DFT results

When KNiGa2(PO4)3·2H2O (C2/c) is calculated with DFT-HSE06, the sizes of the largest moments within atomic spheres (Ni) is 1.74 μB.
When Gd3NbO7 (Cmcm) is calculated with DFT-r2SCAN (remark: has imaginary modes), the most imaginary phonon frequency is -85 cm-1 and the highest phonon frequency is 878 cm-1.
When Cs2V2O(PO4)2 (P-1) is calculated with DFT-HSE06, the theoretical least direct gap is 3.83 eV.
We ran DFT-r2SCAN on PtAs (P-3m1) and found that its bulk modulus is 132 GPa.
When Sr2RhAu3In4 (P-4m2) is calculated with DFT-r2SCAN, the nearest neighbours (Au–In) is 2.69 Å, the nearest neighbours (Rh–In) is 2.69 Å and the nearest neighbours (Sr–Au) is 3.50 Å.
When In5As4Sb (R3m) (-0.75% strain applied along the [11-20] axis) is calculated with DFT-PBEsol, the lowest optical phonon at the zone centre (negative if imaginary) is 26.53 cm⁻¹.
When a P-for-Se substitution (site 1 of 2) in CdSe (Pmmn) (1-in-12 replacement) is calculated with DFT-PBEsol, the substitution energy is 1.9 eV.
We ran DFT-r2SCAN on Ni3Ga7 (Im-3m) and found that its phonon energy below which half of the resistivity at 77 K lies is 11 meV.
We ran DFT-r2SCAN on Zn5In2S8 (I-4m2) (evaluated at temperature T = 300 K) and found that its lattice thermal conductivity (a) is 9.7 W/(m K), its lattice thermal conductivity (b) is 9.7 W/(m K) and its lattice thermal conductivity (c) is 10 W/(m K).
We ran r2SCAN+rVV10 on AuSbS2 (P-1) and found that its mean electron effective mass is 0.43 m_e.
We ran DFT-r2SCAN on Ba2SrCu3F14 (C2/c) and found that its elastic constant (C44) is 27.6 GPa, its elastic constant (C55) is 24.1 GPa, its elastic constant (C66) is 31.9 GPa, its elastic constant (C15) is 2.7 GPa, its elastic constant (C25) is -2.0 GPa and its elastic constant (C35) is 2.2 GPa.
When WMo2O8 (P-3m1) is calculated with DFT-r2SCAN, the bulk modulus is 43 GPa.
We ran DFT-r2SCAN on LaAu2O4 (C2/c) (evaluated at temperature T = 600 K) and found that its cubic forces at classical thermal displacements percent of harmonic is 25, its four phonon percent of heat carrying phonons scattering is 9 and its tunnelling percent of conductivity is 11.
We ran r2SCAN+D3(BJ) on CdGa4Sb4Se (Cm) (remark: doubtful: it includes the strain energy of another functional's geometry) and found that its formation energy is -0.3 eV/atom.
We ran r2SCAN+U on Cr4Sn3AsP8O32 (Cm) and found that its volume is 12 Å³/atom.
We ran r2SCAN+rVV10 on CsRb2TlBr4 (P2/m) and found that its nearest neighbours (Rb–Br) is 3.37 Å, its nearest neighbours (Tl–Br) is 3.39 Å and its nearest neighbours (Cs–Br) is 3.51 Å.
We ran r2SCAN+U on MgNiW2O8 (P1) and found that its bulk over shear modulus is 1.96, its longitudinal sound speed is 5.53 km/s, its transverse sound speed is 3.05 km/s, its mean sound speed is 3.40 km/s, its Debye temperature is 451 K and its minimum lattice thermal conductivity is 1.3 W/(m K).
We ran DFT-r2SCAN on MgZr3Rh2 (P4mm) and found that its colour CIELAB (L*) is 77, its colour CIELAB (a*) is 2, its colour CIELAB (b*) is -2 and its colour CIELAB (C*) is 3.
When MgSbTe2Br (C2/m) is calculated with DFT-r2SCAN (remark: doubtful), the mean electron effective mass is 0.27 m_e.
When NbSeO5 (P1) is calculated with r2SCAN+rVV10, the volume is 14 Å³/atom.
We ran GAM on Cu2GeTe3 (Imm2) and found that its theoretical band gap is 0.0 eV.
We ran DFT-r2SCAN on Lu2C (R-3m) and found that its bulk modulus is 77 GPa.
We ran r2SCAN with HSE06 band edges on Dy on Ag's site in AgSnO(PO4) (C2/c) (remark: further charges may be stable) and found that its unpaired electrons outside 4f shells (charge +2) is 0.00 and its unpaired electrons outside 4f shells (charge +1) is 1.
We ran DFT-r2SCAN on Bi4ZnO9 (P2/c) and found that its elastic constant (C46) is 1.6 GPa.